[r²SCAN+U and HSE06] triclinic ordered Sr1.5Ca0.5NiWO6 (#1) (remark: signs depend on the cell's orientation): piezoelectric strain coefficient (d11) = -1.2 pC/N, piezoelectric strain coefficient (d12) = -0.6 pC/N, piezoelectric strain coefficient (d13) = 1.7 pC/N, piezoelectric strain coefficient (d14) = 0.4 pC/N, piezoelectric strain coefficient (d15) = 1.1 pC/N, piezoelectric strain coefficient (d16) = -1.4 pC/N
[PBEsol] hexagonal Pd2BiTe (palladium bismuth telluride) (#187), +1.2% strain applied along the [1-100] axis: volume = 21.6 Å³ per atom
[r²SCAN] orthorhombic Zn2Ga3Ge5 (zinc gallium germanide) (#51): energy of formation = 0.06 eV per atom
[r²SCAN+rVV10] Ag2CuPTe4 (I-4), at 300 K: lattice thermal conductivity = 0.52 W/(m K), isotopically pure lattice thermal conductivity = 0.52 W/(m K), lattice thermal conductivity in 100 nm grains = 0.46 W/(m K), lattice thermal diffusivity = 0.37 mm²/s, isochoric heat capacity = 1.41 MJ/(m³ K), heat capacity weighted anharmonic linewidth percent of frequency = 6.8
[r²SCAN] monoclinic La-Co-Pt compound La4CoPt (#15): reflectance (450 nm) = 49 %, reflectance (550 nm) = 49 %, reflectance (633 nm) = 48 %, reflectance (650 nm) = 48 %
[PET-OMat-S (machine-learned potential)] tetragonal Ni-Au-Ga compound Ni2AuGa (#123): volume = 13.3 Å³ per atom
[r²SCAN+rVV10 with HSE06 band edges] SrSbS2F (P-1), O on F's site, site 2i at 0.5 0.25 1.0: transition level above valence band (+2/+1) = 0.24 eV, transition level below conduction band (+2/+1) = 1.82 eV
[PBEsol] beta-Li3N, [11-20], [1-100] shear strain component = +1.5%: mean electron mass = 0.33 electron masses
[r²SCAN + spin-orbit coupling] monoclinic La3Y13O24 (lanthanum yttrium oxide) (#5), mobile holes (h⁺): Seebeck coefficient at 600 K (doping 1e+18 per cm³) = 727 μV/K, Seebeck coefficient at 600 K (doping 1e+19 per cm³) = 528 μV/K, Seebeck coefficient at 600 K (doping 1e+20 per cm³) = 330 μV/K, Seebeck coefficient at 600 K (doping 1e+21 per cm³) = 132 μV/K
[r²SCAN + spin-orbit coupling] orthorhombic V-Cr-Ir-Pt compound VCrIrPt (#47): orbital moments (spins along c, Ir) = -0.012 μB
[r²SCAN] cubic Rh2O3 (rhodium oxide) (#206): density = 7.72 g/cm³, energy above competing phases = 138 meV/atom, cohesive energy = 4.62 eV/atom [expt.: Rh2O3 (phase not stated): density 8.2 g/cm³ (hexagonal)]
[r²SCAN] Sc7Sb (Fm-3m): interband ε2 (0.5 eV) = 58, interband ε2 (0.75 eV) = 46, interband ε2 (1 eV) = 34, interband ε2 (1.25 eV) = 27, interband ε2 (1.5 eV) = 27, interband ε2 (2 eV) = 17